Within r2SCAN+U, NiHf2O6 (space group P21/c) is found to have a unit cell volume of 189.5 Å³ and a number of formula units Z of 2.
Within PBE, layered LiRhO2 is found to have a unit cell volume (hexagonal axes, Z = 3) of 118.1 Å³.
CuIn (space group Pm-3m) was studied in MACE-MPA-0 (machine-learned potential), where its unit cell volume (2 atoms) equals 35.57 Å³ and its volume per atom equals 17.78 Å³.
Within SevenNet-0 (machine-learned potential), MnFeNiGa (space group F-43m) is found to have a unit cell volume (16 atoms) of 192.2 Å³ and a volume per atom of 12.01 Å³.
MnF2 (space group P-3m1) was studied in r2SCAN+U, where its unit cell volume equals 41.07 Å³, its number of atoms in the cell equals 3 and its volume per atom equals 13.69 Å³.
Within r2SCAN, MoMnFe (space group P4122) is found to have a unit cell volume of 158.2 Å³ and a number of atoms in the cell of 12.
MgMnSi (space group P4/nmm) was studied in HSE06 (remark: doubtful), where its unit cell volume (6 atoms) equals 107.8 Å³.
RuCoSnAl (space group P4mm) was studied in PBE, where its unit cell volume equals 57.69 Å³ and its number of atoms in the cell equals 4.